DFT results

r2SCAN+U run on Co2Mg4GeO8 (P4/nmm) finished: unit cell volume = 299.4 Å³, number of atoms in the cell = 30, volume per atom = 9.980 Å³
r2SCAN+rVV10 run on PbCa2Cl6 (R-3m) finished: unit cell volume (hexagonal axes) = 771.1 Å³, number of formula units Z = 3